Computed values

When FeCo<sub>2</sub>Al<sub>8</sub> (Immm, no. 71) is calculated with PBEsol+DMFT at 600 K with a fixed double counting, the magnetic ions' share of the states at the poorer edge of the gap by DMFT, taken as 0 if there is no gap or a wide band sets it is 0.00 % and the electronic heat capacity coefficient by DMFT is 17.2 mJ/(mol K²).
We ran PBEsol+DMFT at 600 K with a fixed double counting on Ti<sub>2</sub>Mo<sub>2</sub>C<sub>3</sub> (C2/m, no. 12) and found that its magnetic ions' share of the states at the poorer edge of the gap by DMFT, taken as 0 if there is no gap or a wide band sets it is 0.00 % and its electronic heat capacity coefficient by DMFT is 6.3 mJ/(mol K²).
We ran r2SCAN+DMFT at 600 K with a fixed double counting on ZrMn<sub>6</sub>Si<sub>6</sub> (P6/mmm, no. 191) and found that its magnetic ions' share of the states at the poorer edge of the gap by DMFT, taken as 0 if there is no gap or a wide band sets it is 0.00 % and its electronic heat capacity coefficient by DMFT is 110 mJ/(mol K²).
When Ni3PdSi4 (P21/m) is calculated with PBEsol+DMFT at 600 K with a fixed double counting, the magnetic ions' share of the states at the poorer edge of the gap by DMFT, taken as 0 if there is no gap or a wide band sets it is 0.00 % and the electronic heat capacity coefficient by DMFT is 5.68 mJ/(mol K²).
When Ti<sub>2</sub>Co<sub>3</sub>RhIn<sub>2</sub> (P4/nmm, no. 129) (double counting: fixed, bands: r2scan, kelvin: 600) is calculated with r2SCAN+DMFT at 600 K with a fixed double counting, the magnetic ions' share of the states at the poorer edge of the gap by DMFT, taken as 0 if there is no gap or a wide band sets it is 0.00 % and the electronic heat capacity coefficient by DMFT is 38.4 mJ/(mol K²).
We ran PBEsol+DMFT at 600 K with a fixed double counting on Dy<sub>4</sub>Mg<sub>3</sub>Co<sub>2</sub> (P2/m, no. 10) (remark: 4f levels left out) and found that its magnetic ions' share of the states at the poorer edge of the gap by DMFT, taken as 0 if there is no gap or a wide band sets it is 0.00 % and its electronic heat capacity coefficient by DMFT is 24.75 mJ/(mol K²).
We ran PBEsol+DMFT at 600 K with a fixed double counting on Hf<sub>3</sub>Ti<sub>2</sub>N<sub>6</sub> (C2/m, no. 12) (double counting: fixed, bands: pbesol, kelvin: 600) and found that its magnetic ions' share of the states at the poorer edge of the gap by DMFT, taken as 0 if there is no gap or a wide band sets it is 0.00 % and its electronic heat capacity coefficient by DMFT is 9 mJ/(mol K²).
We ran PBEsol+DMFT at 600 K with a fixed double counting on V<sub>9</sub>In<sub>2</sub>Bi (P-3c1, no. 165) (double counting: fixed, bands: pbesol, kelvin: 600) and found that its magnetic ions' share of the states at the poorer edge of the gap by DMFT, taken as 0 if there is no gap or a wide band sets it is 0.00 % and its electronic heat capacity coefficient by DMFT is 82 mJ/(mol K²).
We ran r2SCAN+DMFT at 600 K with a fixed double counting on MgTi (Cmme, no. 67) and found that its magnetic ions' share of the states at the poorer edge of the gap by DMFT, taken as 0 if there is no gap or a wide band sets it is 0.00 % and its electronic heat capacity coefficient by DMFT is 2.64 mJ/(mol K²).
When CoNi<sub>2</sub>Be<sub>3</sub> (P-3m1, no. 164) (double counting: fixed, bands: r2scan, kelvin: 600) is calculated with r2SCAN+DMFT at 600 K with a fixed double counting, the magnetic ions' share of the states at the poorer edge of the gap by DMFT, taken as 0 if there is no gap or a wide band sets it is 0.00 % and the electronic heat capacity coefficient by DMFT is 4.2 mJ/(mol K²).
When V<sub>2</sub>PdC (P6<sub>3</sub>/mmc, no. 194) is calculated with r2SCAN+DMFT at 600 K with a fixed double counting, the magnetic ions' share of the states at the poorer edge of the gap by DMFT, taken as 0 if there is no gap or a wide band sets it is 0.00 % and the electronic heat capacity coefficient by DMFT is 9.56 mJ/(mol K²).
We ran PBEsol+DMFT at 600 K with a fixed double counting on Co2Al3 (I4/mmm) and found that its magnetic ions' share of the states at the poorer edge of the gap by DMFT, taken as 0 if there is no gap or a wide band sets it is 0.00 % and its electronic heat capacity coefficient by DMFT is 20.10 mJ/(mol K²).
We ran PBEsol+DMFT at 600 K with a fixed double counting on Ti<sub>3</sub>Fe<sub>3</sub>BeSi<sub>2</sub> (P-62m, no. 189) (double counting: fixed, bands: pbesol, kelvin: 600) and found that its magnetic ions' share of the states at the poorer edge of the gap by DMFT, taken as 0 if there is no gap or a wide band sets it is 0.00 % and its electronic heat capacity coefficient by DMFT is 15.3 mJ/(mol K²).
When Ti4CN2 (Cmcm) is calculated with PBEsol+DMFT at 600 K with a fixed double counting, the magnetic ions' share of the states at the poorer edge of the gap by DMFT, taken as 0 if there is no gap or a wide band sets it is 0.00 % and the electronic heat capacity coefficient by DMFT is 5.74 mJ/(mol K²).
We ran r2SCAN+DMFT at 600 K with a fixed double counting on Lu<sub>5</sub>Ni<sub>2</sub>Bi (I4/mcm, no. 140) and found that its magnetic ions' share of the states at the poorer edge of the gap by DMFT, taken as 0 if there is no gap or a wide band sets it is 0.00 % and its electronic heat capacity coefficient by DMFT is 18.88 mJ/(mol K²).
We ran PBEsol+DMFT at 600 K with a fixed double counting on Zr<sub>2</sub>Nb<sub>2</sub>C<sub>3</sub> (C2/m, no. 12) and found that its magnetic ions' share of the states at the poorer edge of the gap by DMFT, taken as 0 if there is no gap or a wide band sets it is 0.00 % and its electronic heat capacity coefficient by DMFT is 5.6 mJ/(mol K²).
We ran PBEsol+DMFT at 600 K with a fixed double counting on Ni3FeV4Te8 (Pm) (double counting: fixed, bands: pbesol, kelvin: 600) and found that its magnetic ions' share of the states at the poorer edge of the gap by DMFT, taken as 0 if there is no gap or a wide band sets it is 0.00 % and its electronic heat capacity coefficient by DMFT is 86 mJ/(mol K²).
We ran PBEsol+DMFT at 600 K with a fixed double counting on Sc<sub>4</sub>CoGe<sub>8</sub> (Pmm2, no. 25) and found that its magnetic ions' share of the states at the poorer edge of the gap by DMFT, taken as 0 if there is no gap or a wide band sets it is 0.00 % and its electronic heat capacity coefficient by DMFT is 13.9 mJ/(mol K²).
We ran r2SCAN+DMFT at 600 K with a fixed double counting on La2FeSn4 (Amm2) (double counting: fixed, bands: r2scan, kelvin: 600) and found that its magnetic ions' share of the states at the poorer edge of the gap by DMFT, taken as 0 if there is no gap or a wide band sets it is 0.00 % and its electronic heat capacity coefficient by DMFT is 42.7 mJ/(mol K²).
We ran r2SCAN+DMFT at 600 K with a fixed double counting on HfFeCoH<sub>3</sub> (C2, no. 5) (double counting: fixed, bands: r2scan, kelvin: 600) and found that its magnetic ions' share of the states at the poorer edge of the gap by DMFT, taken as 0 if there is no gap or a wide band sets it is 0.00 % and its electronic heat capacity coefficient by DMFT is 10.8 mJ/(mol K²).
When GaTi4N3 (P63/mmc) is calculated with PBEsol+DMFT at 600 K with a fixed double counting, the magnetic ions' share of the states at the poorer edge of the gap by DMFT, taken as 0 if there is no gap or a wide band sets it is 0.00 % and the electronic heat capacity coefficient by DMFT is 3.60 mJ/(mol K²).
When MgTi<sub>3</sub>O<sub>6</sub> (R-3, no. 148) is calculated with r2SCAN+DMFT at 600 K, the magnetic ions' share of the states at the poorer edge of the gap by DMFT, taken as 0 if there is no gap or a wide band sets it is 0.00 % and the electronic heat capacity coefficient by DMFT is 24 mJ/(mol K²).
When Ti<sub>2</sub>In<sub>2</sub>N (P-3m1, no. 164) (double counting: fixed, bands: pbesol, kelvin: 600) is calculated with PBEsol+DMFT at 600 K with a fixed double counting, the magnetic ions' share of the states at the poorer edge of the gap by DMFT, taken as 0 if there is no gap or a wide band sets it is 0.00 % and the electronic heat capacity coefficient by DMFT is 12.0 mJ/(mol K²).
We ran r2SCAN+DMFT at 600 K with a fixed double counting on Cr<sub>3</sub>FeNiSiC (F-43m, no. 216) (double counting: fixed, bands: r2scan, kelvin: 600) and found that its magnetic ions' share of the states at the poorer edge of the gap by DMFT, taken as 0 if there is no gap or a wide band sets it is 0.00 % and its electronic heat capacity coefficient by DMFT is 42 mJ/(mol K²).